First-principles data

## Ba3MgO9U2 (P-3m1, No. 164)
r²SCAN+U results
mass density: 7.46 g/cc

## WC-type zirconium monotelluride
r2SCAN meta-GGA results
mass density: 7.46 g/cc
E_compound − E_competing phases: -24 meV atom⁻¹
DOS at E_F: 0.13 per eV per atom